Calculated properties

1. Zn2SnTe2Se2 (P2, monoclinic): PBEsol shear modulus (Hill average) 19.90 GPa, Young's modulus (Hill average) 50.84 GPa, highest zone-centre vibration of the computed cell 211.8 cm⁻¹, energy of mixing from Zn2SnSe4 and Zn2SnTe4 in the P-42m structure 14.63 meV/atom, Poisson's ratio (Hill average) 0.278, longitudinal speed of sound in a polycrystal 3.386 km/s